Formula & Symmetry & Method & Remark & Energy of formation [eV per atom] \\
\hline
trigonal In$_2$NP & P3m1 & revTPSS & doubtful: it includes the strain energy of another functional's geometry & 0.15 \\